Simulation summary

Formula	Space group	Case	Functional	Remark	Result
BaAl(BO₃)F₂	#190	Be_B	DD-RSH-CAM	-	(-1/0) acceptor level above the valence band 3.44 eV; (-1/0) acceptor level below the conduction band 7.51 eV
Mg₂Zr₄CN	#164	-	PET-OMAD-S (machine-learned potential)	without LO-TO splitting	ω_max(Γ) 586 cm^-1
La₂Ni₃Ge₅	#72	-	r2SCAN	-	number of 5d electrons per lanthanum atom in filled states 2.3; occupied La 5d band center relative to the Fermi level -3.08 eV; number of 4f electrons per lanthanum atom in filled states 0.2; occupied La 4f band center relative to the Fermi level -2.00 eV; number of 3d electrons per nickel atom in filled states 8.9; occupied Ni 3d band center relative to the Fermi level -2.19 eV
one-dimensional long-period superstructure PdCu₃	#123	-	r2SCAN	-	ω_p 5.73 eV; Fermi velocity v_F (rms) 7.72 ×10⁵ m/s; product of resistivity and mean free path 12.5 ×10⁻¹⁶ Ω m²; smallest principal plasma frequency 5.54 eV; ħω_p (max) 5.83 eV; resistivity × MFP along the best axis 11.8 ×10⁻¹⁶ Ω m²
Ba₄ScIr₃O₁₂	#166	-	r2SCAN	-	nearest-neighbour Ir–O distance 1.96 Å; nearest-neighbour Sc–O distance 2.09 Å; nearest-neighbour Ba–O distance 2.87 Å
LuScFe₈B₂	#191	-	r2SCAN	-	V/N 13 Å^3/atom
ordered Zr₀.₇₅Ti₀.₂₅Fe₂	#160	-	r2SCAN	-	modulus of rigidity (G) 85.3 GPa; elastic modulus 212 GPa; ν 0.24; crystal density 7.32 g/cm^3; K 138 GPa; universal anisotropy index A^U 0.11
TlBa2OsO6	C2/m	-	HSE06	-	calculated E_g 1.1 eV
zincblende Ge₀.₅Si₀.₅	-	Hᵢ, at the chemical potential limit most favorable to the defect	r2SCAN with HSE06 band edges	-	energy of formation for net charge +1 with the electron chemical potential at the VBM 1.70 eV; energy of formation for net charge 0 with the electron chemical potential at the VBM 2.45 eV; energy of formation for net charge -1 with the electron chemical potential at the VBM 2.67 eV
Rb5Tl3O	Cmcm	-	HSE06	-	calculated E_g 0.3 eV
P-4m2 InGaAs2(100) [zincblende (110)] on P-4m2 AlInP2(112) [zincblende (110)], fit 4	-	-	r2SCAN+rVV10	not checked against measurements	hole barrier from InGaAs₂ into AlInP₂ 0.72 eV; electron barrier from AlInP₂ into InGaAs₂ -0.84 eV
HfPt₄Al₃	#166	-	r2SCAN	-	avg. Bader charge (Hf) 1.93 e; avg. Bader charge (Pt) -2.10 e; avg. Bader charge (Al) 2.16 e
amorphous Ta₂O₅	-	Cᵢ, site-averaged, E_F at VBM, referenced to graphite	r2SCAN	the same calculation in HSE06 failed its lab check; a learned potential made the glass	formation energy in charge state -2 9.92 eV; formation energy in charge state -3 13.32 eV; formation energy in charge state -4 16.06 eV
La₅GaSe₄	#87	-	r2SCAN+rVV10	-	crystal density 6.21 g/cm^3; energy above the lowest-energy combination of other phases 6 meV per atom; E_coh 5.46 eV per atom; DOS at the Fermi level 0.40 per eV per atom
CsSnI₂Br perovskite	#123	-	r2SCAN+rVV10	-	conduction-band effective mass 0.17 m_0
CuHfSn₂S₅	#36	119Sn Mössbauer resonance	r2SCAN	-	average isomer shift relative to CaSnO₃ or SnO₂ 3.38 mm/s
C₁₀H₅Cl₂NO₂	#2	-	r2SCAN+rVV10	-	elastic stiffness constant C45 -2.2 GPa; elastic stiffness constant C46 -4.1 GPa; elastic stiffness constant C56 2.5 GPa
β-Ga2O3	C2/m	C on O's site next to Fe on Ga's site	HSE06	the host may rearrange around C_O–Fe_Ga(+6); C_O–Fe_Ga(+6) may not be converged; C_O(+5) may not be converged	E_b for C_O⁺⁵ + Fe_Ga⁺¹ ⇌ (C_O-Fe_Ga)⁺⁶ (energy released on pairing) 2.22 eV
Ti₄AuC₂S	#187	-	r2SCAN	-	number of 3p electrons per sulfur atom in filled states 4.6; occupied S 3p band center relative to the Fermi level -5.13 eV
SiTeS	#14	temperature: 600 K	r2SCAN+rVV10	-	cutoff frequency for 50% of the phonon heat transport in 100 nm grains 32 cm^-1; cutoff frequency for 90% of the phonon heat transport in 100 nm grains 352 cm^-1
BaNi	#194	-	r2SCAN+rVV10	metallic, and in good metals electrons carry most of the heat	B/G 3.43; longitudinal speed of sound 2.41 km s⁻¹; speed of sound (transverse waves) 1.11 km s⁻¹; average sound velocity 1.25 km s⁻¹; Debye temp. 117 K; κ_min 0.26 W/mK
amorphous Zn73W14Ga13 oxide	-	-	r2SCAN with HSE06's shift	a learned potential made the glass	refractive index (633 nm) 2.038
La6MgZn2	Immm	-	r2SCAN	-	ω_p 1.89 eV; Fermi velocity v_F (rms) 1.85 ×10⁵ m/s; product of resistivity and mean free path 27.7 ×10⁻¹⁶ Ω m²; smallest principal plasma frequency 1.85 eV; ħω_p (max) 1.92 eV; resistivity × MFP along the best axis 26.1 ×10⁻¹⁶ Ω m²
Ba₂AgZn₄Ge₃	#115	-	r2SCAN	-	reflectance at 450 nm 53 %; reflectance at 550 nm 55 %; reflectance at 633 nm 53 %; reflectance at 650 nm 52 %